Calculated properties

Crystal, Space group, Case, Method, Result
Hf3Co2Au, No. 123, -, r²SCAN, resistivity–mean free path product along the worst axis 84.8 ×10⁻¹⁶ Ω m²
tantalum carbide (100)/GST124(0001) junction, -, -, r2SCAN+rVV10, shortest distance across the interface 3.08 Å
ZnHf3N2, No. 194, -, r²SCAN, main component V_zz of the EFG tensor at Zn -10.4 ×10²¹ V/m²; η_Q(Zn) 0.00; absolute value of the nuclear quadrupole coupling constant of zinc 30.6 MHz; highest Zn NQR frequency 9.19 MHz; main component V_zz of the EFG tensor at N -0.24 ×10²¹ V/m²; η_Q(N) 0.00
CsSbPo2, No. 14, "Cs vacancy, in the growth that favours it most", r2SCAN+rVV10 with HSE06 band edges, charge-state +1 formation energy (E_F at the VB maximum) 0.65 eV; charge-state -1 formation energy (E_F at the VB maximum) 1.39 eV